At the LDA level, ordered CdS$_{0.5}$Se$_{0.5}$ (space group P4/nmm) shows a cell volume (8 atoms) of 165.8 Å³. According to r²SCAN, ScBa$_2$NbO$_6$ (space group P4/mmm) has a cell volume of 140.4 Å³ and a number of formula units Z of 1. At the r²SCAN level, Na$_5$Cd$_3$F$_{12}$ (space group P-62m) shows a cell volume (Z = 1) of 270.2 Å³ and a volume per atom of 13.51 Å³. At the MACE-MPA-0 (machine-learned potential) level, Al$_4$NP$_2$Sb (space group P-4m2) shows a cell volume of 154.0 Å³ and a number of atoms in the cell of 8.